Simulation summary

At the DFT-PBEsol level, LiPdPtSc (F-43m) shows a density of 9.63 g/cm³ and a states at Fermi level of 0.35 per eV per atom.

According to DFT (r2SCAN), ordered Mn<sub>2</sub>OI<sub>1.5</sub>Br<sub>0.5</sub> (Amm2) has a density of 4.67 g/cm³, an energy above competing phases of 79 meV/atom and a cohesive energy of 3.61 eV/atom.

At the DFT (r2SCAN) level, BeO<sub>4</sub>V<sub>2</sub> (Pnma) (remark: the magnetic order is undecided) shows a largest atomic moment of 1.56 μB, a magnetisation of 0.71 T and a lead of parallel spins over the best other order of 1 meV per magnetic atom.

At the rigid-ion Morse (force field) level, B1 strontium oxide (-2% biaxial strain in the (001) plane) shows an energy relative to the unstrained cell of 8.877 meV/atom and a mean in-plane stress, positive in tension of -4.425 GPa.

At the rev-vdW-DF2 level, a 2D slab of ordered Sn<sub>0.5</sub>Ge<sub>0.5</sub>Se (Pmc2<sub>1</sub>) (3 layers) (remark: doubtful) shows a cleavage energy of 0.52 J/m².

According to DFT (r2SCAN), CuIrPtRu (P4mm) has a volume of 13.7 Å³ per atom.

According to DFT (r2SCAN), Lu<sub>3</sub>Pb<sub>2</sub>ScTe<sub>2</sub> (R-3m) has a density of 9.10 g/cm³, an energy above competing phases of 28 meV/atom, a cohesive energy of 4.37 eV/atom and a states at Fermi level of 0.15 per eV per atom.

According to DFT-PBEsol, AsMg<sub>3</sub>P (P-42m) (2 + 2 superlattice) has a formation energy of -0.45 eV per atom.

According to DFT (r2SCAN), Br<sub>4</sub>SeW (Cc) has a volume of 33.9 Å³ per atom.

At the DFT (r2SCAN) level, Sm2O2Te (I4/mmm) shows a formation energy of -3.23 eV per atom.

At the DFT (r2SCAN) level, B<sub>4</sub>Ir<sub>4</sub>RuSr<sub>2</sub> (Fmmm) shows a density of 11.37 g/cm³, a cohesive energy of 6.28 eV/atom and a states at Fermi level of 0.421 per eV per atom.

According to DFT (r2SCAN), K<sub>3</sub>Mo<sub>2</sub>Cl<sub>9</sub> (potassium nonachlorodimolybdate(III)) (R3) has a largest atomic moment of 1.67 μB, a magnetisation of 0.00 T and a lead of parallel spins over the best other order of -162 meV per magnetic atom.